Crystal  Space group  System  Theory  Remark  Result
lanthanum yttrium aluminum oxide La2YAlO6  R-3  -  DFT (PBEsol)  -  total (electronic + ionic) dielectric constant 30
calcium platinum oxide Ca2Pt2O7  Fd-3m  -  DFT (r2SCAN)  -  volume per atom 12 Å³ per atom
Y2ZnIn3  P63/mmc  -  DFT (r2SCAN)  -  electron occupation of the 4d subshell per yttrium atom 2.2; occupied Y 4d band center relative to the Fermi level -1.96 eV; electron occupation of the 3d subshell per zinc atom 10; occupied Zn 3d band center relative to the Fermi level -7.46 eV; electron occupation of the 5s subshell per indium atom 1.1; occupied In 5s band center relative to the Fermi level -6.18 eV
chromium ditelluride (CrTe2)  Pnnm  -  PET-OMat-S (machine-learned potential)  not the ground state  volume per atom 25 Å³ per atom
CuCrTeO6  P42nm  -  hybrid DFT (HSE06)  -  computed E_gap 0.9 eV
bismuth telluride Bi2Te  I41/amd  -  r²SCAN+rVV10  -  unscreened Drude plasma energy 4.21 eV; minimum unscreened plasma energy over polarizations 3.97 eV; lowest-energy plasmon 14.65 eV; localized surface plasmon resonance quality factor −ε1/ε2 at 633 nm 0.36; solar absorptivity of the opaque material 34 %; luminous transmittance T_lum for a 10 nm thin film 22 %
ZnIn2S4  -  neutral Zn vacancy in a sheet, 28-atom cell  DFT-LDA  doubtful: the moment doesn't fit the electron count, so bands are partly filled on this k-mesh  net spin magnetisation per cell 1.778 μB; largest local magnetic moment (spin contribution) 0.565 μB
Ba2HfSeS3  Immm  -  r²SCAN+rVV10  -  Hf–S nearest-neighbor distance 2.46 Å; Hf–Se nearest-neighbor distance 2.56 Å; Ba–S nearest-neighbor distance 3.05 Å
barium hexafluorostannate (BaSnF6)  R-3  Ni_Sn center  r²SCAN with HSE06 band edges  -  (0/1+) level relative to the valence band maximum 1.19 eV; (0/1+) level's depth below the conduction band minimum 6.66 eV; (1−/0) level relative to the valence band maximum 4.04 eV; (1−/0) level's depth below the conduction band minimum 3.81 eV; (2−/1−) level relative to the valence band maximum 4.92 eV; (2−/1−) level's depth below the conduction band minimum 2.92 eV
barium palladium zinc silicide Ba2PdZn4Si3  P-4m2  -  DFT (r2SCAN)  -  plasma energy 3.40 eV; rms band velocity at the Fermi level 6.09 ×10⁵ m/s; bulk resistivity × electron mean free path 28.7 ×10⁻¹⁶ Ω m²; ωp,min 1.64 eV; ωp,max 3.99 eV; figure of merit ρλ along the optimal transport axis 21.5 ×10⁻¹⁶ Ω m²
Nb2Co3Cu intermetallic  R-3m  -  LDA (VWN)  -  computed E_gap 0.0 eV
CaFe2Ti2(PO4)6  R3  -  r²SCAN+U  -  energy above the hull (EAH) 53 meV per atom; ρ 3.10 g/cm3
manganese(II) selenide (MnSe)  Cmcm  -  DFT (r2SCAN)  not the ground state  magnetic moment 2.5 Bohr magnetons per atom
LaYBi intermetallic  I4/mmm  -  r²SCAN+SOC  doubtful: it includes the strain energy of another functional's geometry  ΔEf -0.8 eV/atom
Ga5AlAs4Sb2  P3m1  ε_biax = -1.2% in the (0001) plane  DFT (PBEsol)  -  strain energy 3.430 meV per atom; mean biaxial stress (tension positive) -1.790 GPa
Sr2CoMoO6  P-1  -  r²SCAN+U  -  computed minimum vertical gap between the valence and conduction bands 1.97 eV
ordered HgS0.4Te0.6  I-4m2  -  hybrid DFT (HSE06)  -  computed E_gap 0.0 eV
B6O  R-3m  -  DFT (r2SCAN)  -  hole eff. mass (ab plane) 0.68 m_e; mh* (∥ c) 0.38 m_e
Dy3CrO6  R-3  -  DFT (r2SCAN)  with a line 92% as strong at 450 cm⁻¹  strongest IR peak position 360 cm⁻¹
Ce2O2(CN2)  P-3m1  -  DFT (r2SCAN)  -  computed minimum vertical gap between the valence and conduction bands 0.68 eV
bismuth hafnium fluoride Bi2HfF11  Ibam  -  DFT (r2SCAN)  -  unscreened Drude plasma energy 1.52 eV; minimum unscreened plasma energy over polarizations 0.30 eV; lowest-energy plasmon 1.80 eV; optical transparency window width ΔE above the plasmon 1.93 eV; solar absorptivity of the opaque material 81 %; luminous transmittance T_lum for a 10 nm thin film 95 %
Zr6AuIn intermetallic  Pm-3  -  DFT (r2SCAN)  -  DOS at the Fermi level 0.89 per eV per atom
melt-quenched amorphous 89.5SiO2·6.1Sc2O3·4.4Y2O3  -  -  a learned potential  -  mass density 2.516 g/cm3; atom density 67.412 atoms/nm³; ⟨CN_cation⟩ 4.298
Li3BO3  P21/c  N on O's site, site 4e at 0.14 0.17 0.72, in the growth that favours it most  r²SCAN with HSE06 band edges  -  defect formation energy ΔHD,q (q = 0, EF = EV) 1.97 eV; defect formation energy ΔHD,q (q = -1, EF = EV) 5.26 eV
sodium nickel silicide Na6Ni3Si34  R-3m  temperature: 300  hybrid DFT (HSE06)  -  Γ_4ph/Γ_total of heat-carrying modes (300 K, BTE, HSE06) 11.0 %; Λ50 at 300 K (phonon BTE, HSE06) 165.3 nm
GdYbAg2  Fm-3m  -  DFT (r2SCAN)  -  N_5d(EF) of Gd in states/(eV·Gd atom) 0.92; N_4f(EF) of Gd in states/(eV·Gd atom) 0.057; N_5d(EF) of Yb in states/(eV·Yb atom) 0.71; N_4f(EF) of Yb in states/(eV·Yb atom) 1.44; N_4d(EF) of Ag in states/(eV·Ag atom) 0.055
NbPd4Au intermetallic  C2/m  -  DFT (r2SCAN)  -  position of the reflectivity dip 530 nm; reflectance at the local minimum of the reflection spectrum 58 %
film of tetragonal Zr3Ge (110) on orthorhombic MoO3 (100)  -  -  r²SCAN+rVV10  -  minimum distance across the interface d_min 2.07 Å; interface dipole potential step ΔV -2.64 eV
C11H13BrN2O2  P21  -  hybrid DFT (HSE06)  -  computed E_gap 4.2 eV
lanthanum iron nickel silicide LaFeNiSi2  I-4m2  -  DFT (r2SCAN)  -  ρλ product along the least favorable axis 23.6 ×10⁻¹⁶ Ω m²
barium magnesium titanium nitride BaMg3TiN4  Cm  temperature: 300 K  DFT (r2SCAN)  -  third- to second-order force ratio F3/F2 in percent at classical thermal displacements 15; percentage share of four-phonon interactions in the scattering of heat-conducting phonons 4; percentage of lattice thermal conductivity from wave-like tunnelling 3
Y2AgAu intermetallic  Fm-3m  -  DFT (r2SCAN)  -  N_4d(EF) of Y in states/(eV·Y atom) 0.71; N_4d(EF) of Ag in states/(eV·Ag atom) 0.052; N_5d(EF) of Au in states/(eV·Au atom) 0.081